[hybrid DFT (HSE06)] Hg2MoO4 (I222): theoretical VBM–CBM gap = 2.65 eV